Computed values

hexagonal MoZnN2 (#194) was studied in r²SCAN, where its conventional cell volume (8 atoms) equals 78.32 Å³.
Within r²SCAN, KVO2(OH)2 (P212121) is found to have a conventional cell volume (Z = 4) of 427.8 Å³.
B2 RuTa (#221) was studied in r²SCAN, where its conventional cell volume (2 atoms) equals 31.52 Å³.
rhombohedral ordered AlAs0.2Sb0.8 (#160) was studied in PBEsol, where its conventional cell volume (hexagonal axes, 30 atoms) equals 840.8 Å³.
monoclinic In2AuAg3Ba3 (#8) was studied in PBEsol, where its conventional cell volume (Z = 2) equals 515.7 Å³.
HfAs2 (I4/mcm) was studied in r²SCAN, where its conventional cell volume (Z = 4) equals 232.3 Å³ and its volume per atom equals 19.36 Å³.
Within r²SCAN, rhombohedral AlInSb2 (#160) is found to have a conventional cell volume (hexagonal axes) of 387.2 Å³ and a number of formula units Z of 3.
orthorhombic SnGeSi4 (#44) was studied in PET-MAD-S 1.6 (machine-learned potential), where its conventional cell volume equals 271.7 Å³ and its number of formula units Z equals 2.
monoclinic TiZrSe4 (#11) was studied in PBE, where its conventional cell volume equals 268.3 Å³, its number of formula units Z equals 2 and its volume per atom equals 22.36 Å³.
rhombohedral Zn5SSe3Te (#160) was studied in PBEsol, where its conventional cell volume (hexagonal axes) equals 560.8 Å³, its number of formula units Z equals 3 and its volume per atom equals 18.69 Å³.
orthorhombic copper germanium sulphide (Cu2GeS3) (#44) was studied in PBEsol, where its conventional cell volume (Z = 2) equals 217.4 Å³.
Within r²SCAN, NaClO3 (P213) is found to have a conventional cell volume (Z = 4) of 279.6 Å³.
Within PET-MAD-S 1.6 (machine-learned potential), HfSn (Pnma) is found to have a conventional cell volume of 179.4 Å³ and a number of atoms in the cell of 8.
Within r²SCAN, tetragonal CuAg2PSe4 (#82) is found to have a conventional cell volume of 373.1 Å³, a number of atoms in the cell of 16 and a volume per atom of 23.32 Å³.
tetragonal CaTl2F4 (#139) was studied in r2SCAN+rVV10, where its conventional cell volume (Z = 2) equals 254.1 Å³ and its volume per atom equals 18.15 Å³.
tetragonal scandium orthotantalate (ScTaO4) (#119) was studied in PBE, where its conventional cell volume equals 159.7 Å³ and its number of formula units Z equals 2.